Calculated properties

At the r2SCAN+rVV10 level, C16H13BrOS (space group Cc) shows a ΔE_hull of 190 meV atom⁻¹, a cohesive energy per atom of 5.08 eV per atom and a crystal density of 1.67 g cm⁻³. According to r2SCAN+rVV10 with HSE06 band edges, the tetragonal Ta2B(001)/cubic CrN(100) contact (remark: this method failed a lab check: a barrier's change between two metals on one substrate) has an n-SBH of 0.38 eV and a p-SBH of 1.24 eV. At the r²SCAN level, hexagonal Nb3S4 (space group P63/m, hexagonal) shows a V/N of 19.5 Å3/atom. At the r²SCAN level, tetragonal CaMg6Zr (space group P4/mmm, tetragonal) shows a magnetic moment of 0.00 Bohr magnetons per atom.